{"compound": "AlPt2YZn", "space_group": "I-4m2", "method": "r2SCAN", "elastic constant (C11) [GPa]": 146, "elastic constant (C12) [GPa]": 113, "elastic constant (C13) [GPa]": 125, "elastic constant (C33) [GPa]": 200, "elastic constant (C44) [GPa]": 39.3, "elastic constant (C66) [GPa]": 42.3}
{"compound": "AuGa4Pt2", "space_group": "C2/m", "method": "r2SCAN", "shear modulus [GPa]": 23.8, "Young's modulus [GPa]": 67.2, "Poisson ratio": 0.41, "density [g/cm³]": 11.6, "hydrostatic bulk modulus [GPa]": 121, "universal anisotropy index": 10}
{"compound": "Ag2GeHgTe4", "space_group": "I-42m", "system": "+1% biaxial strain parallel to (100)", "method": "PBEsol", "lowest optical phonon at the zone centre (negative if imaginary) [cm⁻¹]": 24.14}
{"compound": "Mn2O4Sr", "space_group": "Pbcm", "method": "r2SCAN+U", "energy above hull [meV/atom]": 6, "density [g/cm³]": 5.19}
{"compound": "CdO6RhTe", "space_group": "P-31c", "method": "HSE06", "sizes of the largest moments within atomic spheres (Rh) [μB]": 0.54, "sizes of the largest moments within atomic spheres (O) [μB]": 0.13}
{"compound": "Ag2SnTeS2", "space_group": "Imm2", "system": "Sb on Sn's site", "method": "r2SCAN+rVV10 with HSE06 band edges", "emission width at 300 K (electron capture at charge +1) [eV]": 0.27}
{"compound": "Li10MgO16P4", "space_group": "Pm", "method": "HSE06", "volume [Å³/atom]": 10}
{"compound": "CaMgCoF6", "space_group": "P-31c", "system": "at 300 K", "method": "r2SCAN+U", "lattice thermal conductivity [W/(m K)]": 6.1, "isotopically pure lattice thermal conductivity [W/(m K)]": 6.1, "lattice thermal conductivity in 100 nm grains [W/(m K)]": 4.5, "lattice thermal diffusivity [mm²/s]": 2.2, "isochoric heat capacity [MJ/(m³ K)]": 2.74, "heat capacity weighted anharmonic linewidth percent of frequency": 1.9}